| crystal | symmetry | case | functional | remark | result |
|---|---|---|---|---|---|
| Si–H glass (93 at.% Si and 7 at.% H, mass density 2.303 g cm⁻³) | - | - | r2SCAN+rVV10 | a learned potential made the glass | harmonic heat capacity (500 K) 0.854 J/(g K); harmonic heat capacity (600 K) 0.878 J/(g K) |
| Ba2SrIr intermetallic | Cmmm | - | r2SCAN+rVV10 | - | formation energy -0.13 eV per atom |
| KLi4Zn3F12 (potassium lithium zinc fluoride) | Im-3 | - | DFT-r2SCAN | - | volume 10.4 Å³ per atom |
| C11H16N6O6 | P-1 | - | r2SCAN+rVV10 | - | distance to the next valence band 0.00 eV |
| Br3F5 | Cm | - | DFT-HSE06 | - | computed least direct gap 3.12 eV |
| C14H14Cl2CuN2O2 | P-1 | - | r2SCAN+rVV10 | - | gap slope with pressure -22.1 meV/GPa; computed gap slope with log volume 0.28 eV; computed least direct gap slope with log volume 0.18 eV; hydrostatic bulk modulus 12.5 GPa |
| ZnSb2 (zinc antimonide) | P43212 | (001) slab, 10.5 Å slab | HSE12s | doubtful: it includes the strain energy of another functional's geometry | surface energy 0.29 J/m² |
| Hg4ZnAs2Cl4 | I-4 | - | r2SCAN+rVV10 | - | density 5.36 g/cm³; energy above competing phases 36 meV/atom; cohesive energy 2.09 eV/atom |
| B4 MgSe | - | - | DFT-r2SCAN | - | Frohlich mass (hole) 1.2 m_e; Frohlich mass (electron) 0.22 m_e |
| HfZr3C2S2 | P3m1 | - | DFT-r2SCAN | - | reflectance (450 nm) 39 %; reflectance (550 nm) 45 %; reflectance (633 nm) 48 %; reflectance (650 nm) 51 % |
| CaAg | Cmcm | (001) surface, ending in CaAg over CaAg | DFT-r2SCAN | - | tensile surface stress averaged over directions 0.5 N/m |
| MgHf3Pd4 intermetallic | P4/mmm | - | DFT-r2SCAN | metallic, and in good metals electrons carry most of the heat | bulk over shear modulus 4.19; longitudinal sound speed 4.01 km/s; transverse sound speed 1.71 km/s; mean sound speed 1.93 km/s; Debye temperature 220 K; minimum lattice thermal conductivity 0.61 W/(m K) |
| Nb2Ru3Si2 (niobium ruthenium silicide) | R3m | - | HSE06 + spin-orbit coupling | - | undoped conductivity over relaxation time (a, 600 K) 0.016 ×10¹⁸ per Ω m s; undoped conductivity over relaxation time (a, 900 K) 0.26 ×10¹⁸ per Ω m s; undoped conductivity over relaxation time (c, 600 K) 0.014 ×10¹⁸ per Ω m s; undoped conductivity over relaxation time (c, 900 K) 0.23 ×10¹⁸ per Ω m s |
| Ru4PdAl5 | P4/mmm | - | DFT-r2SCAN | - | interband ε2 (3 eV) 10; interband ε2 (5 eV) 5.3 |
| Ge2VO6 | P21/c | - | r2SCAN+U | - | electrons per atom (filled shells, Ge 4s) 0.5; band centre from the valence band top (filled shells, Ge 4s) -8.88 eV; electrons per atom (filled shells, Ge 4p) 0.9; band centre from the valence band top (filled shells, Ge 4p) -5.68 eV; electrons per atom (filled shells, V 3d) 2.9; band centre from the valence band top (filled shells, V 3d) -3.76 eV |
| Ge0.31As0.25Sb0.13Te0.31 glass | - | - | r2SCAN+rVV10 | a learned potential made the glass; its conductivities tend to be high | Cahill-Pohl minimum thermal conductivity at 300 K 0.33 W/(m K); Cahill-Pohl minimum thermal conductivity at high temperature 0.34 W/(m K); longitudinal speed of sound 2.75 km/s; transverse speed of sound 1.53 km/s |